Computed values

When Ba4Ag2Au5 [P2/m] is calculated with r2SCAN, the optical reflectivity R at 450 nm is 41 %, the optical reflectivity R at 550 nm is 46 %, the optical reflectivity R at 633 nm is 46 % and the optical reflectivity R at 650 nm is 46 %.
We ran r2SCAN on Sc2ZrAl6 [P6/mmm] and found that its optical reflectivity R at 450 nm is 49 %, its optical reflectivity R at 550 nm is 47 %, its optical reflectivity R at 633 nm is 48 % and its optical reflectivity R at 650 nm is 49 %.
We ran r2SCAN on SrRuGa3 [C2/m] and found that its optical reflectivity R at 450 nm is 49 %, its optical reflectivity R at 550 nm is 48 %, its optical reflectivity R at 633 nm is 49 % and its optical reflectivity R at 650 nm is 49 %.
When ScAu2Al [P63/mmc] is calculated with r2SCAN, the optical reflectivity R at 450 nm is 47 %, the optical reflectivity R at 550 nm is 43 %, the optical reflectivity R at 633 nm is 42 % and the optical reflectivity R at 650 nm is 43 %.
We ran r²SCAN+rVV10 on SbTe2Se6 [C2/m] and found that its optical reflectivity R at 450 nm is 55 %, its optical reflectivity R at 550 nm is 51 %, its optical reflectivity R at 633 nm is 49 % and its optical reflectivity R at 650 nm is 49 %.
We ran r2SCAN on Ba2Au17 [R-3m] and found that its optical reflectivity R at 450 nm is 44 %, its optical reflectivity R at 550 nm is 59 %, its optical reflectivity R at 633 nm is 70 % and its optical reflectivity R at 650 nm is 71 %.
We ran r2SCAN on Sc3AuC [Pm-3m] and found that its optical reflectivity R at 450 nm is 46 %, its optical reflectivity R at 550 nm is 45 %, its optical reflectivity R at 633 nm is 40 % and its optical reflectivity R at 650 nm is 41 %.
We ran r2SCAN on Sc4GaAlO [Cmcm] and found that its optical reflectivity R at 450 nm is 48 %, its optical reflectivity R at 550 nm is 46 %, its optical reflectivity R at 633 nm is 52 % and its optical reflectivity R at 650 nm is 52 %.
We ran r2SCAN on YAu6In [C2/m] and found that its optical reflectivity R at 450 nm is 60 %, its optical reflectivity R at 550 nm is 68 %, its optical reflectivity R at 633 nm is 72 % and its optical reflectivity R at 650 nm is 73 %.
When ScTi2Pd8 [C2/m] is calculated with r2SCAN, the optical reflectivity R at 450 nm is 54 %, the optical reflectivity R at 550 nm is 54 %, the optical reflectivity R at 633 nm is 55 % and the optical reflectivity R at 650 nm is 55 %.
We ran r2SCAN on Hf2AuAl [Amm2] and found that its optical reflectivity R at 450 nm is 42 %, its optical reflectivity R at 550 nm is 43 %, its optical reflectivity R at 633 nm is 49 % and its optical reflectivity R at 650 nm is 50 %.
When CsLiAuSb [R3m] is calculated with r²SCAN+rVV10, the optical reflectivity R at 450 nm is 40 %, the optical reflectivity R at 550 nm is 36 %, the optical reflectivity R at 633 nm is 34 % and the optical reflectivity R at 650 nm is 33 %.
When BaPtAgSn2 [P4/nmm] is calculated with r2SCAN, the optical reflectivity R at 450 nm is 41 %, the optical reflectivity R at 550 nm is 58 %, the optical reflectivity R at 633 nm is 61 % and the optical reflectivity R at 650 nm is 61 %.
We ran r2SCAN on Nb2VB2 [P4/mbm] and found that its optical reflectivity R at 450 nm is 50 %, its optical reflectivity R at 550 nm is 53 %, its optical reflectivity R at 633 nm is 56 % and its optical reflectivity R at 650 nm is 55 %.
When Li2Ca3N6 [Pmma] is calculated with r2SCAN, the optical reflectivity R at 450 nm is 32 %, the optical reflectivity R at 550 nm is 48 %, the optical reflectivity R at 633 nm is 55 % and the optical reflectivity R at 650 nm is 56 %.
We ran r2SCAN on TmPdZn [Pnma] and found that its optical reflectivity R at 450 nm is 50 %, its optical reflectivity R at 550 nm is 57 %, its optical reflectivity R at 633 nm is 63 % and its optical reflectivity R at 650 nm is 64 %.
We ran r2SCAN on Y2OsB6 [Pbam] and found that its optical reflectivity R at 450 nm is 45 %, its optical reflectivity R at 550 nm is 45 %, its optical reflectivity R at 633 nm is 44 % and its optical reflectivity R at 650 nm is 44 %.
When Ru2Pt3 [R-3m] is calculated with r2SCAN, the optical reflectivity R at 450 nm is 74 %, the optical reflectivity R at 550 nm is 78 %, the optical reflectivity R at 633 nm is 82 % and the optical reflectivity R at 650 nm is 82 %.
When tantalum diselenide [C2/m] is calculated with r²SCAN+rVV10, the optical reflectivity R at 450 nm is 25 %, the optical reflectivity R at 550 nm is 43 %, the optical reflectivity R at 633 nm is 47 % and the optical reflectivity R at 650 nm is 47 %.
We ran r2SCAN on Fe5Si3 [Im-3m] and found that its optical reflectivity R at 450 nm is 54 %, its optical reflectivity R at 550 nm is 55 %, its optical reflectivity R at 633 nm is 59 % and its optical reflectivity R at 650 nm is 58 %.
We ran r2SCAN on CaLaY2Ru [P4/mmm] and found that its optical reflectivity R at 450 nm is 53 %, its optical reflectivity R at 550 nm is 47 %, its optical reflectivity R at 633 nm is 54 % and its optical reflectivity R at 650 nm is 56 %.
We ran r2SCAN on YPd3 [I4/mmm] and found that its optical reflectivity R at 450 nm is 51 %, its optical reflectivity R at 550 nm is 50 %, its optical reflectivity R at 633 nm is 49 % and its optical reflectivity R at 650 nm is 48 %.
We ran r²SCAN+rVV10 on La6AsP2Te3 [C2/m] and found that its optical reflectivity R at 450 nm is 28 %, its optical reflectivity R at 550 nm is 27 %, its optical reflectivity R at 633 nm is 20 % and its optical reflectivity R at 650 nm is 19 %.
We ran r2SCAN on Ag2ZnAl [Cm] and found that its optical reflectivity R at 450 nm is 67 %, its optical reflectivity R at 550 nm is 66 %, its optical reflectivity R at 633 nm is 66 % and its optical reflectivity R at 650 nm is 65 %.
We ran r2SCAN on Ca2Cu4AuGe3 [P-4m2] and found that its optical reflectivity R at 450 nm is 49 %, its optical reflectivity R at 550 nm is 60 %, its optical reflectivity R at 633 nm is 68 % and its optical reflectivity R at 650 nm is 69 %.
When BaPtZn2 [R-3m] is calculated with r2SCAN, the optical reflectivity R at 450 nm is 47 %, the optical reflectivity R at 550 nm is 51 %, the optical reflectivity R at 633 nm is 55 % and the optical reflectivity R at 650 nm is 56 %.
When PdPt4 [Immm] is calculated with r2SCAN, the optical reflectivity R at 450 nm is 71 %, the optical reflectivity R at 550 nm is 77 %, the optical reflectivity R at 633 nm is 79 % and the optical reflectivity R at 650 nm is 79 %.
We ran r2SCAN on Sr2MgIrGa2 [Ibam] and found that its optical reflectivity R at 450 nm is 47 %, its optical reflectivity R at 550 nm is 52 %, its optical reflectivity R at 633 nm is 52 % and its optical reflectivity R at 650 nm is 50 %.
We ran r2SCAN on Cu2Au6Al [P42/mnm] and found that its optical reflectivity R at 450 nm is 51 %, its optical reflectivity R at 550 nm is 63 %, its optical reflectivity R at 633 nm is 81 % and its optical reflectivity R at 650 nm is 83 %.
We ran r2SCAN on Ti3Co2Ga [P4/mmm] and found that its optical reflectivity R at 450 nm is 51 %, its optical reflectivity R at 550 nm is 51 %, its optical reflectivity R at 633 nm is 50 % and its optical reflectivity R at 650 nm is 50 %.
We ran r2SCAN on CaRu3B2 [P6/mmm] and found that its optical reflectivity R at 450 nm is 36 %, its optical reflectivity R at 550 nm is 47 %, its optical reflectivity R at 633 nm is 48 % and its optical reflectivity R at 650 nm is 50 %.
When Co3Ir [Pm-3m] is calculated with r2SCAN, the optical reflectivity R at 450 nm is 60 %, the optical reflectivity R at 550 nm is 66 %, the optical reflectivity R at 633 nm is 64 % and the optical reflectivity R at 650 nm is 65 %.